* C1 Fe3 Ge1 (#63): r²SCAN net magnetic moment 0.0 μB/atom
* Br1 H1 Pa1 S1 (#160): r2SCAN+rVV10 net magnetic moment 0.2 μB/atom
* Al6 Os1 Re1 U4(10-10) (#164), 4.5 Å thick film: rVV10 (remark: doubtful: the cells may differ in a second way, such as a distortion that only some of them made, so their differences needn't come from the stated change) net magnetic moment 0.4 μB/atom
* Co1 Zn8 (#139): r²SCAN net magnetic moment 0.0 μB/atom
* As1 Sn1 Te3 (#160): optB86b-vdW net magnetic moment 0.0 μB/atom
* Cs2 Ir3 Np1 O12 (#166): r²SCAN net magnetic moment 0.0 μB/atom
* Hf1 Se3 Te1 V1 (#156), keeping the HfTaSe3Te lattice: HSE net magnetic moment 0.2 μB/atom
* B2Te2O9 (Pnnn): HSE net magnetic moment 0.0 μB/atom
* Ga1 Se4 Y5 (#87): r²SCAN net magnetic moment 0.0 μB/atom
* Cl4 Pu1 (#65): r2SCAN+rVV10 net magnetic moment 0.8 μB/atom
* In1 Pd2 Ti2 (#127): r²SCAN net magnetic moment 0.0 μB/atom
* Cd1 O4 V2 (#63): r²SCAN (remark: not the ground state; doubtful: it relaxed to a cell whose proportions differ from the given one's by over 8%) net magnetic moment 0.6 μB/atom
* Cu1 F6 Mg1 Na1 (#149): DFT-LDA net magnetic moment 0.2 μB/atom
* Cs1 Eu2 F7 (#227): r2SCAN+rVV10 (remark: the magnetic order is undecided) net magnetic moment 0.0 μB/atom
* SrCuPuS4 (P21/m): r²SCAN net magnetic moment 0.6 μB/atom
* Co1 Ti1 Zn2 (#59): r²SCAN net magnetic moment 0.0 μB/atom